compound & symmetry & functional & result \\
\hline
C12H14CuN4O5 & C2 & r²SCAN+rVV10 & S$_{vib}$(50 K) 40 J/(mol K); S$_{vib}$(100 K) 115 J/(mol K); S$_{vib}$(200 K) 256 J/(mol K); S$_{vib}$(298 K) 382 J/(mol K); S$_{vib}$(600 K) 709 J/(mol K); S$_{vib}$(1000 K) 1037 J/(mol K) \\
orthorhombic Al$_{6}$Mn & - & PBEsol+DMFT & electronic heat capacity coefficient 5.460 mJ/(mol K²) \\